DFT results

Crystal	Space group	Theory	Volume of the unit cell [Å³]	Number of formula units Z
trigonal LaPt2ZnGa2	P-3m1, #164	r2SCAN	113.9	1